First-principles data

CuInSn (I4mm, no. 107) | DFT (PBEsol) | unit-cell volume: 120.5 Å³ | number of atoms in the cell: 6
Ag₃Au₄Pt₂ (C2/m, no. 12) | r2SCAN+rVV10 | unit-cell volume (18 atoms): 297.7 Å³
SbSe₆Ti₂ (C2/m, no. 12) | r2SCAN+rVV10 | unit-cell volume: 436.7 Å³ | number of formula units Z: 2
MoO₈Tl₂W (Pmmm, no. 47) | DFT (r2SCAN) | unit-cell volume (12 atoms): 159.3 Å³